Task: estimate the PET-MAD-S 1.6 (machine-learned potential) result for rhombohedral InGaO3 in No. 148.
Answer: volume of the unit cell (hexagonal axes) 333.8 Å³ and number of atoms in the cell 30

Q: What does MACE-MPA-0 (machine-learned potential) give for orthorhombic FeRu3 in No. 25?
A: The volume of the unit cell is 53.10 Å³ and the number of atoms in the cell is 4.

Q: What does r²SCAN give for trigonal Au2RuO3 in No. 162?
A: The volume of the unit cell (Z = 2) is 166.6 Å³ and the volume per atom is 13.88 Å³.

Task: estimate the r²SCAN result for hexagonal Ta2Nb2VN5 in No. 187.
Answer: volume of the unit cell (10 atoms) 104.3 Å³

Q: What does GGA-PBE give for cubic LaIn3 in No. 221?
A: The volume of the unit cell is 110.3 Å³ and the number of atoms in the cell is 4.

Q: What does SevenNet-0 (machine-learned potential) give for Mn15Co in Cmmm (remark: doubtful)?
A: The volume of the unit cell (Z = 2) is 346.9 Å³.

Task: estimate the HSE result for orthorhombic Zr3VCN in No. 44.
Answer: volume of the unit cell 182.8 Å³ and number of atoms in the cell 12

Q: What does r²SCAN give for Pt5S5O3 in Cm?
A: The volume of the unit cell (26 atoms) is 460.2 Å³.

Task: estimate the r2SCAN+U+rVV10 result for LiWCl6 in P1.
Answer: volume of the unit cell 749.8 Å³ and number of formula units Z 4

Q: What does vdW-DF give for hexagonal AlBN2 in No. 187?
A: The volume of the unit cell is 48.76 Å³ and the number of formula units Z is 1.

Q: What does PET-MAD-S 1.6 (machine-learned potential) give for monoclinic Ba2Cu2STeSe in No. 8?
A: The volume of the unit cell is 364.5 Å³ and the number of atoms in the cell is 14.

Q: What does r2SCAN+rVV10 give for Ag4Zn3 in I4/mmm?
A: The volume of the unit cell is 216.9 Å³ and the number of atoms in the cell is 14.